Calculated properties

We ran r2SCAN on Ba<sub>2</sub>CuZrN<sub>3</sub> [P4/mmm] and found that its volume of the conventional unit cell is 537.0 Å³ and its number of atoms in the cell is 28.

We ran PBEsol on HfTa<sub>4</sub>W<sub>2</sub>C<sub>7</sub> [R3m] and found that its unit cell volume (hexagonal axes, 42 atoms) is 457.7 Å³.

When CoNiSi<sub>4</sub> [P4/nmm] is calculated with LDA, the volume of the unit cell (12 atoms) is 148.1 Å³ and the volume per atom is 12.34 Å³.

We ran MACE-MPA-0 (machine-learned potential) on InAu<sub>2</sub>Sb [P-6m2] and found that its unit-cell volume (4 atoms) is 95.64 Å³.

When ReSTe [R3m] is calculated with rev-vdW-DF2, the cell volume (hexagonal axes) is 190.7 Å³, the number of atoms in the cell is 9 and the volume per atom is 21.19 Å³.

We ran PBE on TaVN<sub>2</sub> [P-6] and found that its volume of the conventional unit cell (12 atoms) is 127.6 Å³.

When RuRhAl<sub>2</sub> [P4/mmm] is calculated with PET-OMat-S (machine-learned potential), the unit cell volume (4 atoms) is 54.08 Å³.

When Sc<sub>5</sub>Au<sub>4</sub>Ga [P4/mmm] is calculated with r2SCAN, the unit cell volume is 192.6 Å³ and the number of formula units Z is 1.